TaTe4 (P4/mcc) was studied in r2SCAN+rVV10, where its unit cell volume equals 294.3 Å³ and its number of atoms in the cell equals 10.

ScFeC2 (P4/nmm, #129) was studied in SevenNet-0 (machine-learned potential), where its cell volume (Z = 2) equals 82.33 Å³.

PtIrSe2IF (P-1, #2) was studied in rev-vdW-DF2, where its volume of the unit cell equals 294.8 Å³ and its number of atoms in the cell equals 12.

Ga3Al2AsSb4 (Imm2) was studied in SevenNet-0 (machine-learned potential), where its volume of the conventional unit cell equals 574.7 Å³, its number of formula units Z equals 2 and its volume per atom equals 28.73 Å³.

Within PET-OMAD-S (machine-learned potential), YSc2BN4 (I-4m2, #119) is found to have a volume of the conventional unit cell (16 atoms) of 179.1 Å³ and a volume per atom of 11.19 Å³.

La2Ag17 (R-3m, #166) was studied in PET-OMat-S (machine-learned potential), where its volume of the conventional unit cell (hexagonal axes) equals 1161 Å³, its number of formula units Z equals 3 and its volume per atom equals 20.36 Å³.

Within DFT-PBE, Nb2CrFe (P4/mmm) is found to have a unit cell volume (4 atoms) of 58.26 Å³.

Within TM, PbTe (P63/mmc) is found to have a unit-cell volume of 137.2 Å³ and a number of formula units Z of 2.

Ti3CrC (C2/m) was studied in DFT-r2SCAN, where its unit cell volume equals 1113 Å³ and its number of atoms in the cell equals 80.

Hf4ZrSSe9 (P3m1, #156) was studied in r2SCAN+D3(BJ)-ATM, where its cell volume equals 378.5 Å³, its number of formula units Z equals 1 and its volume per atom equals 25.23 Å³.

Within DFT-PBEsol, VCr5 (Cmmm, #65) is found to have a cell volume of 136.7 Å³ and a number of formula units Z of 2.

Within LAK, TiRu2Ni (P4/mmm) is found to have a volume of the unit cell of 54.84 Å³ and a number of atoms in the cell of 4.

Cs2HfClBr5 (I4mm, #107) was studied in PET-MAD-S 1.6 (machine-learned potential), where its cell volume equals 639.5 Å³, its number of atoms in the cell equals 18 and its volume per atom equals 35.53 Å³.

In6BiSb2Se3 (C2/m, #12) was studied in PET-MAD-S 1.6 (machine-learned potential), where its unit-cell volume (Z = 2) equals 647.5 Å³.

Within DFT-r2SCAN, Mn7GeN2 (P4/mmm) is found to have a unit cell volume (10 atoms) of 126.5 Å³ and a volume per atom of 12.65 Å³.

Within PBE0, Ca2GeTe3 (Immm, #71) is found to have a unit-cell volume (Z = 2) of 368.3 Å³.

W3TaGeSi7 (P4mm, #99) was studied in vdW-DF3-opt2, where its volume of the conventional unit cell equals 169.0 Å³ and its number of atoms in the cell equals 12.

Ir4Co (I4/m) was studied in MACE-MPA-0 (machine-learned potential), where its unit cell volume equals 138.2 Å³, its number of atoms in the cell equals 10 and its volume per atom equals 13.82 Å³.

MnIr2Ni6 (P-1, #2) was studied in DFT-r2SCAN (remark: not the ground state), where its unit cell volume equals 106.4 Å³ and its number of atoms in the cell equals 9.

aluminium monoselenide (AlSe) (R-3m, #166) was studied in HSE06+D3, where its conventional cell volume (hexagonal axes) equals 287.8 Å³, its number of formula units Z equals 6 and its volume per atom equals 23.98 Å³.

Within N12, CsK2I3 (P-3m1) is found to have a unit cell volume of 296.5 Å³, a number of atoms in the cell of 6 and a volume per atom of 49.41 Å³.

lead disulfide (PbS2) (P63mc, #186) was studied in optB86b-vdW, where its cell volume V equals 142.2 Å³ and its number of atoms in the cell equals 6.

Within DFT-PBEsol, ScNi2Si2 (I4/mmm, #139) is found to have a unit-cell volume of 135.7 Å³ and a number of atoms in the cell of 10.

CdAlF5 (Immm) was studied in DFT (LDA), where its unit cell volume equals 177.1 Å³ and its number of formula units Z equals 2.